Simulation summary

Task: estimate the r²SCAN+rVV10 result for Cu₃Au (111) on a Sr-ended SrZrO₃ (101) substrate (remark: this method failed a lab check: a work of adhesion's change between two substrates).
Answer: W_sep 1.38 J/m2, interfacial work of adhesion (bounded above by 2γ of the metal) 1.38 J/m2 and contact angle (CA) 99 °